First-principles data

At the DFT-HSE06 level, SrRu2GaAs (space group I4mm) shows a cell volume V of 193.1 Å³, a number of formula units Z of 2 and a volume per atom of 19.31 Å³.

At the PET-OMat-S (machine-learned potential) level, Ni₂PtCo₅ (space group Cm, no. 8) shows a cell volume V of 185.3 Å³ and a number of atoms in the cell of 16.

At the PET-OMat-S (machine-learned potential) level, SbTe (space group P3̄m1, no. 164) shows a cell volume V (Z = 6) of 415.3 Å³.

At the DFT-PBEsol level, Pu (space group Fddd, no. 70) shows a cell volume V (8 atoms) of 134.5 Å³.

At the DFT-r2SCAN level, CdZn₂Mg₃Cl₆ (space group C2/m, no. 12) (remark: doubtful: it relaxed to a cell whose proportions differ from the given one's by over 8%) shows a cell volume V (Z = 2) of 643.8 Å³.

According to r2SCAN+rVV10, Sc2Zr2Fe2Si3Ge (space group Cm) has a cell volume V (20 atoms) of 321.4 Å³ and a volume per atom of 16.07 Å³.

At the DFT-PBEsol level, Al₂NbTi (space group P4/mmm, no. 123) shows a cell volume V of 193.3 Å³, a number of formula units Z of 3 and a volume per atom of 16.11 Å³.

According to DFT-PBEsol, ZnCS₃ (space group R3̄c, no. 167) has a cell volume V (hexagonal axes) of 501.4 Å³, a number of atoms in the cell of 30 and a volume per atom of 16.71 Å³.

According to DFT-r2SCAN, Zn₂Mg₃Se₅ (space group C2/m, no. 12) has a cell volume V of 396.6 Å³ and a number of formula units Z of 2.

At the HSE12s level, RuNb₂ (space group P3̄m1, no. 164) shows a cell volume V of 96.31 Å³, a number of formula units Z of 2 and a volume per atom of 16.05 Å³.

At the BEEF-vdW level, In₈Au₂PdNi (space group I4/mmm, no. 139) shows a cell volume V (Z = 2) of 575.5 Å³ and a volume per atom of 23.98 Å³.

At the DFT-r2SCAN level, FeHfSrBaPN₂H (space group Pmmn, no. 59) shows a cell volume V of 277.6 Å³ and a number of atoms in the cell of 16.